Computed values

InRh2Y2 in Immm | PBEsol+DMFT | electronic heat capacity coefficient: 7.705 mJ/(mol K²)